Calculated properties

CaPtZn3 (Cmcm) by r2SCAN meta-GGA -> imaginary dielectric function ε_2 (interband only) at 3 eV 5.1, imaginary dielectric function ε_2 (interband only) at 5 eV 4.8
Y6MgRu5 (Immm) by r2SCAN meta-GGA -> imaginary dielectric function ε_2 (interband only) at 0.5 eV 72, imaginary dielectric function ε_2 (interband only) at 0.75 eV 50, imaginary dielectric function ε_2 (interband only) at 1 eV 37, imaginary dielectric function ε_2 (interband only) at 1.25 eV 22, imaginary dielectric function ε_2 (interband only) at 1.5 eV 18, imaginary dielectric function ε_2 (interband only) at 2 eV 13
Li6CrH8 (Fm-3m) by r2SCAN meta-GGA -> imaginary dielectric function ε_2 (interband only) at 3 eV 1.2, imaginary dielectric function ε_2 (interband only) at 5 eV 1.9
CaPtZn (Cmcm) by r2SCAN meta-GGA -> imaginary dielectric function ε_2 (interband only) at 3 eV 7.1, imaginary dielectric function ε_2 (interband only) at 5 eV 6.1